Calculated properties

crystal & space group & functional & remark & net magnetic moment per formula unit [μB] \\
\hline
orthorhombic Tb$_{3}$Ni$_{4}$Cd$_{2}$ & Amm2 & r2SCAN meta-GGA & 4f moments left out & 0.00 \\
Na6WN4 & P42/nmc & r2SCAN meta-GGA & - & 0.00 \\
orthorhombic TiOI & Pmmn & r2SCAN meta-GGA & the magnetic order is undecided & 1.00 \\
LiRu2Si & Fm-3m & r2SCAN meta-GGA & - & 0.00 \\